Q: What does r²SCAN give for CuPSe3 (No. 162) (remark: the magnetic order is undecided)?
A: The total magnetic moment per atom is 0.04 Bohr magnetons per atom.

Q: What does r²SCAN give for SrAl2O4 (R-3)?
A: The total magnetic moment per atom is 0.00 Bohr magnetons per atom.

Q: What does r²SCAN give for Cs2ThO3 (P63/mcm)?
A: The total magnetic moment per atom is 0.00 Bohr magnetons per atom.

Task: estimate the r2SCAN+rVV10 result for Cd2Al3 (P-3m1).
Answer: total magnetic moment per atom 0.00 Bohr magnetons per atom

Task: estimate the r²SCAN result for GeSi9C10 (No. 8).
Answer: total magnetic moment per atom 0.00 Bohr magnetons per atom

Q: What does r2SCAN+rVV10 give for ReIrB4 (No. 25)?
A: The total magnetic moment per atom is 0.00 Bohr magnetons per atom.

Q: What does r²SCAN give for SrZn(CN2)2 (No. 122)?
A: The total magnetic moment per atom is 0.00 Bohr magnetons per atom.

Q: What does r2SCAN+rVV10 give for Y2AsO4(N3) (No. 2)?
A: The total magnetic moment per atom is 0.00 Bohr magnetons per atom.

Task: estimate the r2SCANh result for LiBa2Rh (Fm-3m).
Answer: total magnetic moment per atom 0.00 Bohr magnetons per atom

Q: What does GGA-PBE give for Zn3NiO4 (No. 221)?
A: The total magnetic moment per atom is 0.00 Bohr magnetons per atom.

Task: estimate the r²SCAN result for Lu2TcO5 (No. 12).
Answer: total magnetic moment per atom 0.00 Bohr magnetons per atom

Task: estimate the r²SCAN result for Au4HgTl2 (No. 166).
Answer: total magnetic moment per atom 0.00 Bohr magnetons per atom

Task: estimate the GGA-PBE result for BaLa2MnS5 (No. 140).
Answer: total magnetic moment per atom 0.00 Bohr magnetons per atom

Q: What does r2SCAN+rVV10 give for ZrSe2S (P21/m)?
A: The total magnetic moment per atom is 0.00 Bohr magnetons per atom.

Q: What does r2SCAN+rVV10 give for HfPb9 (No. 123)?
A: The total magnetic moment per atom is 0.00 Bohr magnetons per atom.

Task: estimate the r²SCAN result for InNbO3 (I41md).
Answer: total magnetic moment per atom 0.00 Bohr magnetons per atom

Q: What does r2SCAN+rVV10 give for TlLaSe2 (P63/mmc)?
A: The total magnetic moment per atom is 0.00 Bohr magnetons per atom.

Task: estimate the r2SCAN+rVV10 result for SnHPO3 (Cc).
Answer: total magnetic moment per atom 0.00 Bohr magnetons per atom

Task: estimate the r²SCAN result for ZnV2O6 (No. 6).
Answer: total magnetic moment per atom 0.00 Bohr magnetons per atom

Task: estimate the r²SCAN result for ZrPd2 (No. 139).
Answer: total magnetic moment per atom 0.00 Bohr magnetons per atom

Q: What does r²SCAN give for Ra2InO3Cl (No. 129)?
A: The total magnetic moment per atom is 0.00 Bohr magnetons per atom.

Task: estimate the HSEsol result for CuInSnSe4 (No. 82).
Answer: total magnetic moment per atom 0.00 Bohr magnetons per atom

Task: estimate the r2SCAN+rVV10 result for SrSc2Sb (No. 63) (remark: the magnetic order is undecided).
Answer: total magnetic moment per atom 0.20 Bohr magnetons per atom

Q: What does r2SCAN+rVV10 give for CaNbO2N (No. 100)?
A: The total magnetic moment per atom is 0.00 Bohr magnetons per atom.

Q: What does GGA-PBEsol give for BaPd2In2 (No. 129)?
A: The total magnetic moment per atom is 0.00 Bohr magnetons per atom.

Task: estimate the HSEsol result for AcAs (No. 225).
Answer: total magnetic moment per atom 0.00 Bohr magnetons per atom

Task: estimate the r²SCAN result for PbCN2 (No. 62).
Answer: total magnetic moment per atom 0.00 Bohr magnetons per atom

Task: estimate the r²SCAN result for LiScBe2Ge2 (P63/mmc).
Answer: total magnetic moment per atom 0.00 Bohr magnetons per atom

Task: estimate the r2SCAN+U result for Be2Fe(PO4)2 (No. 81) (remark: the magnetic order is undecided).
Answer: total magnetic moment per atom 0.31 Bohr magnetons per atom

Task: estimate the HSE result for K2CaPdF6 (No. 148).
Answer: total magnetic moment per atom 0.00 Bohr magnetons per atom

Q: What does r²SCAN give for Li2MgGeO4 (No. 119)?
A: The total magnetic moment per atom is 0.00 Bohr magnetons per atom.

Task: estimate the r²SCAN result for LiIrB (Fddd).
Answer: total magnetic moment per atom 0.00 Bohr magnetons per atom